compound; symmetry; method; result
zircon GdVO4; -; rVV10; "unit-cell volume 338.2 Å³; number of formula units Z 4; volume per atom 14.09 Å³"
SrGaPaO5; C2/c; r2SCAN meta-GGA; cell volume (Z = 4) 501.1 Å³
Bi5Sb3; R3m; DFT-LDA; "cell volume (hexagonal axes) 770.9 Å³; number of atoms in the cell 24"
tetragonal Sr2MgMoO6; -; r2SCANh; "cell volume V 244.0 Å³; number of formula units Z 2; volume per atom 12.20 Å³"
CsI; Fm-3m; DFT (PBE); "unit cell volume 470.9 Å³; number of atoms in the cell 8"
PbSiC; P-3m1; MS1; cell volume V (6 atoms) 129.5 Å³
Sb2Se3; Immm; PET-MAD-S 1.6 (machine-learned potential); "unit cell volume 538.0 Å³; number of atoms in the cell 20"
BC3; R-3m; r2SCAN+rVV10; "volume of the unit cell (hexagonal axes) 241.7 Å³; number of formula units Z 6; volume per atom 10.07 Å³"
BiSbTe3; Cm; r2SCAN+D3(BJ); "volume of the unit cell 685.5 Å³; number of atoms in the cell 20; volume per atom 34.28 Å³"
Ba2ZrPbO6; P4/mmm; DFT (PBE); unit cell volume (Z = 1) 157.7 Å³
ScMgCo; Cmcm; r2SCAN meta-GGA; "volume of the unit cell (Z = 4) 226.4 Å³; volume per atom 18.87 Å³"
Pb3ZrTi2O9; Cmm2; DFT (PBE); "volume of the conventional unit cell (30 atoms) 426.4 Å³; volume per atom 14.21 Å³"
ordered CsK0.5Rb0.5Te3; Cm; r2SCAN meta-GGA; "volume of the conventional unit cell 874.3 Å³; number of atoms in the cell 20"
delta-WN; P-6m2; AM05; unit cell volume (2 atoms) 20.20 Å³
Ca2YbRuO6; P2_1/c; r2SCAN meta-GGA; "unit cell volume 249.4 Å³; number of formula units Z 2"
CaAs2N4; Cc; DFT (PBEsol); unit cell volume (Z = 4) 382.7 Å³
SrRh2Zn3; Cmcm; r2SCAN meta-GGA; "cell volume (24 atoms) 443.5 Å³; volume per atom 18.48 Å³"
BaMgAg; P4/nmm; HSE06 hybrid DFT; unit-cell volume (Z = 2) 197.3 Å³
Eu2Zn2SiGe; P-6m2; r2SCAN meta-GGA; "unit cell volume 133.4 Å³; number of formula units Z 1"
MnS; I-4m2; DFT-LDA; "unit cell volume 69.93 Å³; number of formula units Z 2; volume per atom 17.48 Å³"
Sc2V4Zn3C3; C2/c; r2SCAN meta-GGA; unit cell volume (Z = 4) 619.2 Å³
RbAuSiS3; C2/m; r2SCAN+rVV10; "unit cell volume 644.2 Å³; number of atoms in the cell 24; volume per atom 26.84 Å³"
CaRhSn; P4/nmm; r2SCAN+rVV10; "unit cell volume 137.3 Å³; number of atoms in the cell 6; volume per atom 22.88 Å³"
Ga4P3As; Amm2; SevenNet-l3i5 (machine-learned potential); "unit cell volume 342.8 Å³; number of formula units Z 2"
CsPrF4; R-3m; r2SCAN+rVV10; "volume of the unit cell (hexagonal axes) 358.0 Å³; number of atoms in the cell 18"
CuPt4; I4/m; DFT (PBEsol); "volume of the conventional unit cell 143.8 Å³; number of formula units Z 2"
Na2ScSbS4; P2/m; PET-OMat-S (machine-learned potential); "volume of the unit cell 175.0 Å³; number of atoms in the cell 8"
Cd3Zn3S2Se4; Pm; Stillinger-Weber (force field); "volume of the unit cell (Z = 1) 289.1 Å³; volume per atom 24.09 Å³"
Nb2Ni; I4/mcm; r2SCAN meta-GGA; unit cell volume (12 atoms) 186.9 Å³
NaAg3Ge2O6; P1; r2SCAN meta-GGA; "unit cell volume 173.8 Å³; number of formula units Z 1; volume per atom 14.48 Å³"
BaCuO2; Pnma; r2SCAN meta-GGA; "conventional cell volume 257.9 Å³; number of formula units Z 4"
ZrTaV2Ge2; P4mm; DFT (PBEsol); volume of the conventional unit cell (6 atoms) 94.10 Å³